Within r2SCAN meta-GGA, tetragonal lithium tetrachloroaluminate in I-4 is found to have a volume of the conventional unit cell (Z = 2) of 322.4 Å³.